DFT results

RbMnSbTe3 in P21/m / r2SCAN+rVV10 / electron density of states mass: 0.56 m_e / effective density of conduction states at 300 K: 1e+19 per cm³ / distance to the next conduction band of its spin: 0.05 eV / hole mass: 0.74 m_e / hole density of states mass: 1.7 m_e / effective density of valence states at 300 K: 5.4e+19 per cm³
NaLi2AsF6 in R3 / DFT (r2SCAN) / electron density of states mass: 3.9 m_e / effective density of conduction states at 300 K: 1.9e+20 per cm³ / distance to the next conduction band: 0.55 eV / hole mass: 9.1 m_e / hole density of states mass: 17 m_e / effective density of valence states at 300 K: 1.7e+21 per cm³
Ra2MgTeO6 in Fm-3m / DFT (r2SCAN) / electron density of states mass: 0.34 m_e / effective density of conduction states at 300 K: 4.9e+18 per cm³ / distance to the next conduction band: 3.67 eV / hole mass: 2.5 m_e / hole density of states mass: 11 m_e / effective density of valence states at 300 K: 8.7e+20 per cm³
C6H10N3O11P2Tb in C2/c / r2SCAN+rVV10 / electron density of states mass: 8.2 m_e / effective density of conduction states at 300 K: 5.9e+20 per cm³ / distance to the next conduction band: 0.00 eV / hole mass: 13 m_e / hole density of states mass: 12 m_e / effective density of valence states at 300 K: 1e+21 per cm³